Simulation summary

Cu37Ga9Si6 in P3 by DFT-r2SCAN -> density 8.14 g/cm³, energy above competing phases 59 meV/atom, cohesive energy 3.84 eV/atom, states at Fermi level 0.22 per eV per atom
LiAl2PN4 in I-42m by DFT-r2SCAN -> bulk over shear modulus 1.64, longitudinal sound speed 10.5 km/s, transverse sound speed 6.07 km/s, mean sound speed 6.73 km/s, Debye temperature 936 K, minimum lattice thermal conductivity 2.7 W/(m K)
post-perovskite CaPtO3 by DFT-PBE -> theoretical least direct gap 1.30 eV
B2 TiRu, -0.5% [111] uniaxial strain by DFT-r2SCAN -> reflectance at 589 nm 59.49 %, refractive index at 589 nm 5.704, extinction coefficient at 589 nm 3.374, refractive index at 193 nm 0.848, extinction coefficient at 193 nm 2.874
rutile SnO2 in P42/mnm, Al on Sn's site next to a vacancy of O by DFT-HSE06 -> net spin moment (charge +2) 1 μB, net spin moment (charge +1) 0 μB
NaCl-type YSb by r2SCAN+rVV10 -> theoretical band gap 0.00 eV
TaCoRhCu in Pmmm by DFT-r2SCAN -> resistivity times mean free path along worst axis 33.5 ×10⁻¹⁶ Ω m²
Na2Cu2Si4O11 in P-1 by r2SCAN and HSE06 -> electronic permittivity 2.42, ionic permittivity 2.59, refractive index 1.55, birefringence 0.094, reflectance below the gap 0.047, electronic polarisability 20.1 Å³ per formula unit
Sr2AcUO6 in P21/c by r2SCAN+U -> distance to the next valence band of its spin 0.00 eV, distance to the valence top of the other spin 1.25 eV
LaAuZn2Ge in Imm2 by DFT-r2SCAN -> resistivity times mean free path along worst axis 17.0 ×10⁻¹⁶ Ω m²
NbZnGa in Amm2 by DFT-r2SCAN (remark: metallic, and in good metals electrons carry most of the heat) -> bulk over shear modulus 1.58, longitudinal sound speed 5.90 km/s, transverse sound speed 3.46 km/s, mean sound speed 3.83 km/s, Debye temperature 463 K, minimum lattice thermal conductivity 1.2 W/(m K)
Zr9VO20 in P1 by r2SCAN+U -> shear modulus 57 GPa, Young's modulus 150 GPa
MgCu3Ga3 in R-3 by DFT-r2SCAN -> interband ε2 (3 eV) 22, interband ε2 (5 eV) 6.0
La2CuPdO6 in P21/c by PBEsol+U -> strongest infrared line 571 cm-1, strongest infrared line's intensity 1181 km/mol, total infrared intensity 7705 km/mol, highest polar longitudinal frequency 624 cm-1
Rh5In6 in Immm by SCAN -> density of states within about 0.4 eV of the Fermi level 0.391 states/eV per atom
La2Mg3N4 in P-3m1 by DFT-r2SCAN -> density 4.83 g/cm³, energy above competing phases 197 meV/atom, cohesive energy 4.57 eV/atom
Y2RuAl in P4/mmm by OFR2 -> volume 21.2 Å³/atom
Rb2Ba3Br8 in C2/m by r2SCAN+rVV10 -> mean electron effective mass 0.45 m_e
AgIn2SbTe2 in I-4m2 by DFT-HSE06 -> theoretical band gap 0.47 eV
Li2FeV(P2O7)2 in P1 by r2SCAN+U -> electron density of states mass 19 m_e, effective density of conduction states at 300 K 2.1e+21 per cm³, distance to the next conduction band of its spin 0.00 eV, distance to the conduction bottom of the other spin 1.63 eV, hole mass 12 m_e, hole density of states mass 6.9 m_e
LuAlO3 perovskite by DFT-r2SCAN -> mean on site force constant (Lu) 261 N/m, mean on site force constant (Al) 321 N/m, mean on site force constant (O) 238 N/m
AgZn2AlTe4 in I-42m, In_Al center, 1 in every 4 substituted by DFT-HSE06 -> theoretical widest gap near the Fermi level 1.877 eV, theoretical gap between filled and empty levels 1.877 eV
HgGa4Sb4Te in R3m, C_Sb center, 3a site at x = 0, y = 0, z = 0.85, growth conditions giving the lowest defect formation energy by r2SCAN+rVV10 with HSE06 band edges -> formation energy with Fermi level in mid gap 2.58 eV
TbPd2Ge2 in I4/mmm by DFT-r2SCAN -> electrons per atom (filled shells, Tb 5d) 2.0, band centre from the Fermi level (filled shells, Tb 5d) -2.50 eV, electrons per atom (filled shells, Pd 4d) 9.3, band centre from the Fermi level (filled shells, Pd 4d) -3.58 eV, electrons per atom (filled shells, Ge 4s) 1.3, band centre from the Fermi level (filled shells, Ge 4s) -9.35 eV
Zr2N in P-3m1 by DFT-r2SCAN -> volume 16.4 Å³/atom
Mg2IrCu3 in R-3m by DFT-PBEsol -> volume 14.3 Å³/atom
KLa2CuS4 in Cmcm by r2SCAN+rVV10 -> field gradient Vzz (K) 0.61 ×10²¹ V/m², field gradient's asymmetry (K) 0.62, quadrupole coupling size (K) 0.888 MHz, highest NQR line (K) 0.472 MHz, field gradient Vzz (La) 1.52 ×10²¹ V/m², field gradient's asymmetry (La) 0.14
Hf2ZrIr in Cmcm by DFT-r2SCAN -> interband ε2 (3 eV) 15, interband ε2 (5 eV) 11
monoclinic Gd2MoO6 by r2SCAN+U+rVV10 -> bulk modulus 126 GPa
fluorite-type CoSi2 in Fm-3m, 600 K by DFT-r2SCAN -> median free path (heat carriers) 8.9 nm, median speed (heat carriers) 3.9 km/s, median lifetime (heat carriers) 2.1 ps
Rb2U3TaO12 in C2/m by r2SCAN+U -> energy above hull 44 meV/atom, density 6.29 g/cm³
Ca3Sc2NpN6 in C2/m by r2SCAN shifted to the HSE06 gap -> onset of direct absorption at 1 per μm 2.87 eV, theoretical onset above band gap 0.13 eV, onset of direct absorption at 10 per μm 3.33 eV, direct absorption at 589 nm 0.00 per μm, efficiency of an ideal solar cell 0.5 μm thick by direct absorption 5.5 %